Calculated properties

## tetragonal terbium iridium silicide (TbIrSi3) (#107)
r²SCAN results
absorptive part of the interband relative permittivity at 0.5 eV: 26
absorptive part of the interband relative permittivity at 0.75 eV: 27
absorptive part of the interband relative permittivity at 1 eV: 34
absorptive part of the interband relative permittivity at 1.25 eV: 24
absorptive part of the interband relative permittivity at 1.5 eV: 24
absorptive part of the interband relative permittivity at 2 eV: 24

## tetragonal tin molybdenum oxide (SnMoO4) (#109)
r²SCAN results
absorptive part of the interband relative permittivity at 0.5 eV: 15
absorptive part of the interband relative permittivity at 0.75 eV: 5.5
absorptive part of the interband relative permittivity at 1 eV: 7.8
absorptive part of the interband relative permittivity at 1.25 eV: 3.7
absorptive part of the interband relative permittivity at 1.5 eV: 1.3
absorptive part of the interband relative permittivity at 2 eV: 0.14

## monoclinic Sr-Ag-In compound SrAg3In9 (#12)
r²SCAN results
absorptive part of the interband relative permittivity at 0.5 eV: 139
absorptive part of the interband relative permittivity at 0.75 eV: 93
absorptive part of the interband relative permittivity at 1 eV: 73
absorptive part of the interband relative permittivity at 1.25 eV: 49
absorptive part of the interband relative permittivity at 1.5 eV: 34
absorptive part of the interband relative permittivity at 2 eV: 23

## tetragonal Pt-Ag-Au compound PtAgAu2 (#123)
r²SCAN results
absorptive part of the interband relative permittivity at 0.5 eV: 27
absorptive part of the interband relative permittivity at 0.75 eV: 19
absorptive part of the interband relative permittivity at 1 eV: 18
absorptive part of the interband relative permittivity at 1.25 eV: 18
absorptive part of the interband relative permittivity at 1.5 eV: 17
absorptive part of the interband relative permittivity at 2 eV: 15

## tetragonal lanthanum nickel gold germanide (La2Ni4AuGe3) (#115)
r²SCAN results
absorptive part of the interband relative permittivity at 3 eV: 9.3
absorptive part of the interband relative permittivity at 5 eV: 7.4

## Sr2Pt4AgGa3 (P-4m2)
r²SCAN results
absorptive part of the interband relative permittivity at 0.5 eV: 93
absorptive part of the interband relative permittivity at 0.75 eV: 53
absorptive part of the interband relative permittivity at 1 eV: 40
absorptive part of the interband relative permittivity at 1.25 eV: 33
absorptive part of the interband relative permittivity at 1.5 eV: 23
absorptive part of the interband relative permittivity at 2 eV: 13

## rhombohedral Ca-Ag-Au compound Ca3Ag3Au (#148)
r²SCAN results
absorptive part of the interband relative permittivity at 3 eV: 3.5
absorptive part of the interband relative permittivity at 5 eV: 3.5

## YPd7Ge2 (I4/mmm)
r²SCAN results
absorptive part of the interband relative permittivity at 3 eV: 14
absorptive part of the interband relative permittivity at 5 eV: 7.5

## cubic strontium rhodium germanide (Sr3Rh4Ge4) (#217)
r²SCAN results
absorptive part of the interband relative permittivity at 3 eV: 8.2
absorptive part of the interband relative permittivity at 5 eV: 6.0

## hexagonal Sc-Rh-Sn compound Sc6RhSn2 (#189)
r²SCAN results
absorptive part of the interband relative permittivity at 0.5 eV: 49
absorptive part of the interband relative permittivity at 0.75 eV: 40
absorptive part of the interband relative permittivity at 1 eV: 30
absorptive part of the interband relative permittivity at 1.25 eV: 22
absorptive part of the interband relative permittivity at 1.5 eV: 14
absorptive part of the interband relative permittivity at 2 eV: 12

## rhombohedral bismuth chromium sulfide (BiCrS2) (#166)
r²SCAN results
absorptive part of the interband relative permittivity at 0.5 eV: 0.03
absorptive part of the interband relative permittivity at 0.75 eV: 0.00
absorptive part of the interband relative permittivity at 1 eV: 1.1
absorptive part of the interband relative permittivity at 1.25 eV: 4.7
absorptive part of the interband relative permittivity at 1.5 eV: 5.8
absorptive part of the interband relative permittivity at 2 eV: 11

## hexagonal Li-Tb-Sn compound LiTb5Sn3 (#193)
r²SCAN results
absorptive part of the interband relative permittivity at 3 eV: 11
absorptive part of the interband relative permittivity at 5 eV: 9.3

## rhombohedral strontium zirconium antimonide (SrZrSb2) (#160)
r²SCAN+rVV10 results
absorptive part of the interband relative permittivity at 3 eV: 9.7
absorptive part of the interband relative permittivity at 5 eV: 8.2

## Ti5Si2As (I4/mcm)
r²SCAN results
absorptive part of the interband relative permittivity at 3 eV: 13
absorptive part of the interband relative permittivity at 5 eV: 9.2

## Ca2MgPd3Sn4 (P-4m2)
r²SCAN results
absorptive part of the interband relative permittivity at 0.5 eV: 82
absorptive part of the interband relative permittivity at 0.75 eV: 33
absorptive part of the interband relative permittivity at 1 eV: 23
absorptive part of the interband relative permittivity at 1.25 eV: 19
absorptive part of the interband relative permittivity at 1.5 eV: 16
absorptive part of the interband relative permittivity at 2 eV: 7.0

## Pd4PtAu7 (P-3m1)
r²SCAN results
absorptive part of the interband relative permittivity at 0.5 eV: 48
absorptive part of the interband relative permittivity at 0.75 eV: 44
absorptive part of the interband relative permittivity at 1 eV: 39
absorptive part of the interband relative permittivity at 1.25 eV: 29
absorptive part of the interband relative permittivity at 1.5 eV: 22
absorptive part of the interband relative permittivity at 2 eV: 15